Computed values

1. β-Mn2V2O7 (C2/m): LDA cell volume (Z = 2) 253.6 Å³, volume per atom 11.53 Å³
2. cubic Ba₂MgF₆ (Fm3̄m): HSE06 unit cell volume (36 atoms) 541.4 Å³